Calculated properties

According to DFT-HSE06, Cu2BeSiSe4 in I-4 has a volume of the unit cell of 317.8 Å³ and a number of formula units Z of 2.

According to vdW-DF-cx, Cs4TeSe in #123 has a volume of the unit cell of 309.8 Å³, a number of formula units Z of 1 and a volume per atom of 51.63 Å³.

At the DFT-PBEsol level, KNaIn2Te4 in #97 shows a unit-cell volume of 507.5 Å³ and a number of formula units Z of 2.

At the r²SCAN+rVV10 level, In5P3S3 in #25 shows a cell volume of 288.5 Å³ and a number of formula units Z of 1.

According to revPBE, ordered GeS0.5Se0.5 in #25 has a unit cell volume of 92.17 Å³ and a number of atoms in the cell of 4.

At the DFT (LDA) level, WC-type VN in P-6m2 shows a cell volume V (Z = 1) of 16.36 Å³.

According to r²SCAN+D3(BJ), NiS2 in #166 (remark: doubtful: it relaxed to a cell whose proportions differ from the given one's by over 8%) has a unit cell volume (hexagonal axes, Z = 3) of 164.7 Å³.

At the SevenNet-l3i5 (machine-learned potential) level, NbMoRu3Co3 in #6 shows a unit-cell volume of 106.7 Å³ and a number of atoms in the cell of 8.

According to DFT-PBE, In2GaN2As in #156 has a volume of the conventional unit cell (Z = 2) of 220.2 Å³ and a volume per atom of 18.35 Å³.

According to DFT-PBE, Sc2InBN4 in #65 has a cell volume V (16 atoms) of 174.5 Å³.

At the DFT-PBEsol level, Heusler TiFe2Sn shows a unit cell volume (16 atoms) of 211.7 Å³.

According to PBE+U, SrV2O4 in #36 has a unit cell volume (Z = 8) of 866.9 Å³.

According to PET-MAD-S 1.6 (machine-learned potential), PtRh3 in Cmmm has a conventional cell volume of 113.2 Å³ and a number of atoms in the cell of 8.

At the SevenNet-0 (machine-learned potential) level, V2Ag5Au3 in #38 (remark: doubtful: it relaxed to a cell whose proportions differ from the given one's by over 8%) shows a volume of the conventional unit cell (20 atoms) of 340.0 Å³.

At the DFT-r2SCAN level, BaSrHf2O6 in Fm-3m shows a cell volume (40 atoms) of 565.8 Å³.

At the r²SCAN+SOC level, BeZnTe2 in #122 shows a unit cell volume of 406.9 Å³ and a number of atoms in the cell of 16.

At the PBEsol+D3(BJ) level, In4GaSbAs4 in Imm2 shows a unit cell volume of 557.9 Å³, a number of atoms in the cell of 20 and a volume per atom of 27.90 Å³.

According to r²SCAN+SOC, Ti3C2 in #164 has a unit-cell volume (Z = 1) of 60.34 Å³ and a volume per atom of 12.07 Å³.

According to DFT-r2SCAN, Ca2ZrS2Se2 in #139 has a unit cell volume of 363.7 Å³ and a number of atoms in the cell of 14.

According to DFT-HSE06, YWSbO6 in #19 has a unit cell volume (36 atoms) of 506.5 Å³.

According to r²SCAN+rVV10, Ba3O2 in #109 has a unit cell volume of 728.2 Å³ and a number of formula units Z of 4.

According to DFT-HSE06, LiLaS2 in #166 has a unit-cell volume (hexagonal axes, 12 atoms) of 275.7 Å³ and a volume per atom of 22.97 Å³.

According to DFT-PBEsol, MgCd5S4Te2 in P3m1 has a cell volume V (12 atoms) of 329.5 Å³ and a volume per atom of 27.46 Å³.

According to r²SCAN+rVV10, NaLiCd2Al2F12 in P321 has a cell volume of 640.4 Å³, a number of formula units Z of 3 and a volume per atom of 11.86 Å³.